Computed values

* BaNiAtO₆ (space group C2, no. 5): r2SCAN+U absolute local spin moment on Ni including SOC 0.99 μB, total spin magnetization with SOC 1.00 μB per formula unit
* Li3NbO4 (space group P2/c), O vacancy, site 4g at 0.26 0.14 0.02: r2SCAN with HSE06 band edges emission bandwidth at 300 K for hole capture by a center of charge +1 0.77 eV
* MgCdZn₂Se₂S₂ (space group Cm, no. 8): HISS+SOC V/N 23.2 Å3/atom
* La5Ge3S (space group P63/mcm): r²SCAN average atomic basin volume of lanthanum from Bader analysis 24.6 Å³, average atomic basin volume of germanium from Bader analysis 36.3 Å³, average atomic basin volume of sulfur from Bader analysis 24.5 Å³